First-principles data

Task: estimate the r²SCAN result for monoclinic La11Cu4Si6 (C2/m).
Answer: elastic stiffness constant C46 2.4 GPa

Q: What does r²SCAN give for monoclinic Sc6SnGe2Se3 (C2/m)?
A: The elastic stiffness constant C11 is 158 GPa, the elastic stiffness constant C12 is 35.2 GPa, the elastic stiffness constant C13 is 31.8 GPa, the elastic stiffness constant C22 is 127 GPa, the elastic stiffness constant C23 is 65.1 GPa and the elastic stiffness constant C33 is 133 GPa.

Task: estimate the r²SCAN result for orthorhombic Ba2MgIn (Cmcm).
Answer: elastic stiffness constant C44 18.8 GPa, elastic stiffness constant C55 7.6 GPa and elastic stiffness constant C66 10.0 GPa

Task: estimate the r²SCAN result for cubic Cu3(PF6)F6 (Im-3m).
Answer: elastic stiffness constant C11 173 GPa, elastic stiffness constant C12 45.3 GPa and elastic stiffness constant C44 17.6 GPa

Task: estimate the r²SCAN result for monoclinic Sc2Mg3Pt4 (C2/m).
Answer: elastic stiffness constant C46 -14.7 GPa

Q: What does r²SCAN give for orthorhombic TaVW6 (Cmmm)?
A: The elastic stiffness constant C44 is 150 GPa, the elastic stiffness constant C55 is 114 GPa and the elastic stiffness constant C66 is 117 GPa.

Q: What does r²SCAN give for AgAlSn (P21/m)?
A: The elastic stiffness constant C44 is 35.9 GPa, the elastic stiffness constant C55 is 15.5 GPa, the elastic stiffness constant C66 is 8.0 GPa, the elastic stiffness constant C15 is -0.4 GPa, the elastic stiffness constant C25 is -0.3 GPa and the elastic stiffness constant C35 is -0.5 GPa.

Q: What does r²SCAN give for triclinic Ba13Ca2 (P-1)?
A: The elastic stiffness constant C11 is 17.3 GPa, the elastic stiffness constant C12 is 4.3 GPa, the elastic stiffness constant C13 is 5.0 GPa, the elastic stiffness constant C22 is 14.9 GPa, the elastic stiffness constant C23 is 6.6 GPa and the elastic stiffness constant C33 is 15.0 GPa.

Q: What does r²SCAN give for triclinic BaSrSi4O4N4 (P1)?
A: The elastic stiffness constant C24 is -20.8 GPa, the elastic stiffness constant C25 is 13.5 GPa, the elastic stiffness constant C26 is 38.2 GPa, the elastic stiffness constant C34 is -14.2 GPa, the elastic stiffness constant C35 is 37.4 GPa and the elastic stiffness constant C36 is 17.6 GPa.

Q: What does r2SCAN+U give for rhombohedral La2ZnNiO6 (R-3)?
A: The elastic stiffness constant C15 is 21.4 GPa.

Task: estimate the r²SCAN result for monoclinic UO2(SeO4) (P21/c).
Answer: elastic stiffness constant C44 30.7 GPa, elastic stiffness constant C55 30.3 GPa, elastic stiffness constant C66 10.2 GPa, elastic stiffness constant C15 -4.5 GPa, elastic stiffness constant C25 2.1 GPa and elastic stiffness constant C35 -8.5 GPa

Task: estimate the r2SCAN+rVV10 result for CuIn2Te4 (C2/m).
Answer: elastic stiffness constant C11 63.8 GPa, elastic stiffness constant C12 17.7 GPa, elastic stiffness constant C13 19.5 GPa, elastic stiffness constant C22 80.0 GPa, elastic stiffness constant C23 23.2 GPa and elastic stiffness constant C33 58.1 GPa

Task: estimate the r2SCAN+rVV10 result for monoclinic Y2Bi2O (C2/m).
Answer: elastic stiffness constant C11 74.0 GPa, elastic stiffness constant C12 46.7 GPa, elastic stiffness constant C13 28.1 GPa, elastic stiffness constant C22 116 GPa, elastic stiffness constant C23 42.3 GPa and elastic stiffness constant C33 121 GPa

Q: What does r²SCAN give for monoclinic MgGeB2O6 (C2/c)?
A: The elastic stiffness constant C46 is -12.2 GPa.

Q: What does r²SCAN give for orthorhombic La2Mg4CuAu (Amm2)?
A: The elastic stiffness constant C11 is 71.6 GPa, the elastic stiffness constant C12 is 42.6 GPa, the elastic stiffness constant C13 is 31.7 GPa, the elastic stiffness constant C22 is 77.5 GPa, the elastic stiffness constant C23 is 42.7 GPa and the elastic stiffness constant C33 is 88.8 GPa.

Task: estimate the r²SCAN result for triclinic Ag2Nb4O7(SeO3)4 (P-1).
Answer: elastic stiffness constant C11 124 GPa, elastic stiffness constant C12 40.2 GPa, elastic stiffness constant C13 41.0 GPa, elastic stiffness constant C22 132 GPa, elastic stiffness constant C23 28.7 GPa and elastic stiffness constant C33 152 GPa

Task: estimate the r2SCAN+U result for monoclinic SrCa3Mn4O12 (Pm).
Answer: elastic stiffness constant C44 123 GPa, elastic stiffness constant C55 106 GPa, elastic stiffness constant C66 118 GPa, elastic stiffness constant C15 1.7 GPa, elastic stiffness constant C25 3.9 GPa and elastic stiffness constant C35 2.5 GPa

Task: estimate the r2SCAN+rVV10 result for monoclinic SrYAuSe3 (P21/m).
Answer: elastic stiffness constant C46 1.7 GPa

Q: What does r²SCAN give for monoclinic Sr8Ca2La (C2/m)?
A: The elastic stiffness constant C11 is 24.4 GPa, the elastic stiffness constant C12 is 12.1 GPa, the elastic stiffness constant C13 is 3.6 GPa, the elastic stiffness constant C22 is 16.7 GPa, the elastic stiffness constant C23 is 11.7 GPa and the elastic stiffness constant C33 is 25.7 GPa.

Task: estimate the r²SCAN result for Li3SrMnN3 (R-3).
Answer: elastic stiffness constant C11 180 GPa, elastic stiffness constant C12 46.9 GPa, elastic stiffness constant C13 43.0 GPa, elastic stiffness constant C33 157 GPa, elastic stiffness constant C44 64.8 GPa and elastic stiffness constant C14 2.4 GPa

Task: estimate the r²SCAN result for tetragonal La6Mg2CoNi (I4/m).
Answer: elastic stiffness constant C11 51.0 GPa, elastic stiffness constant C12 26.6 GPa, elastic stiffness constant C13 28.7 GPa, elastic stiffness constant C33 55.0 GPa, elastic stiffness constant C44 7.3 GPa and elastic stiffness constant C66 3.8 GPa

Q: What does r²SCAN give for La2Ag3Zn (Cm)?
A: The elastic stiffness constant C11 is 76.9 GPa, the elastic stiffness constant C12 is 52.8 GPa, the elastic stiffness constant C13 is 43.7 GPa, the elastic stiffness constant C22 is 105 GPa, the elastic stiffness constant C23 is 51.3 GPa and the elastic stiffness constant C33 is 73.1 GPa.

Task: estimate the r²SCAN result for orthorhombic Sr2Au3Al (Pmm2).
Answer: elastic stiffness constant C11 53.4 GPa, elastic stiffness constant C12 41.5 GPa, elastic stiffness constant C13 36.8 GPa, elastic stiffness constant C22 101 GPa, elastic stiffness constant C23 66.7 GPa and elastic stiffness constant C33 102 GPa

Q: What does r2SCAN+rVV10 give for triclinic C12H10Dy2O16 (P-1)?
A: The elastic stiffness constant C45 is 6.9 GPa, the elastic stiffness constant C46 is 2.1 GPa and the elastic stiffness constant C56 is 7.1 GPa.

Task: estimate the r²SCAN result for rhombohedral Mg2Pd3Sb2 (R3m).
Answer: elastic stiffness constant C11 147 GPa, elastic stiffness constant C12 84.2 GPa, elastic stiffness constant C13 65.6 GPa, elastic stiffness constant C33 159 GPa, elastic stiffness constant C44 29.2 GPa and elastic stiffness constant C14 -14.0 GPa

Task: estimate the r²SCAN result for Gd3MgAlS7 (P63).
Answer: elastic stiffness constant C11 112 GPa, elastic stiffness constant C12 31.9 GPa, elastic stiffness constant C13 42.9 GPa, elastic stiffness constant C33 99.2 GPa and elastic stiffness constant C44 42.3 GPa

Task: estimate the r²SCAN result for tetragonal BaCoRhAs2 (I-4m2).
Answer: elastic stiffness constant C11 137 GPa, elastic stiffness constant C12 27.7 GPa, elastic stiffness constant C13 55.4 GPa, elastic stiffness constant C33 96.1 GPa, elastic stiffness constant C44 36.0 GPa and elastic stiffness constant C66 36.1 GPa

Q: What does r2SCAN+rVV10 give for triclinic Li3VO4·8H2O (P1)?
A: The elastic stiffness constant C24 is 1.8 GPa, the elastic stiffness constant C25 is 0.2 GPa, the elastic stiffness constant C26 is 0.9 GPa, the elastic stiffness constant C34 is 1.8 GPa, the elastic stiffness constant C35 is -0.1 GPa and the elastic stiffness constant C36 is 0.2 GPa.

Q: What does r²SCAN give for orthorhombic CaRu2Al10 (Cmcm)?
A: The elastic stiffness constant C11 is 216 GPa, the elastic stiffness constant C12 is 59.3 GPa, the elastic stiffness constant C13 is 63.9 GPa, the elastic stiffness constant C22 is 249 GPa, the elastic stiffness constant C23 is 58.5 GPa and the elastic stiffness constant C33 is 210 GPa.

Task: estimate the r2SCAN+rVV10 result for triclinic ordered GeSe0.25S0.75 (P-1).
Answer: elastic stiffness constant C24 0.5 GPa, elastic stiffness constant C25 0.1 GPa, elastic stiffness constant C26 9.4 GPa, elastic stiffness constant C34 -0.1 GPa, elastic stiffness constant C35 -0.3 GPa and elastic stiffness constant C36 3.4 GPa

Task: estimate the r2SCAN+U result for triclinic BaFeCr2O8 (P-1).
Answer: elastic stiffness constant C11 44.9 GPa, elastic stiffness constant C12 -9.4 GPa, elastic stiffness constant C13 20.5 GPa, elastic stiffness constant C22 44.5 GPa, elastic stiffness constant C23 21.7 GPa and elastic stiffness constant C33 71.0 GPa

Task: estimate the r²SCAN result for triclinic Ag3Zn2Al2 (P-1).
Answer: elastic stiffness constant C45 -0.3 GPa, elastic stiffness constant C46 -0.8 GPa and elastic stiffness constant C56 1.4 GPa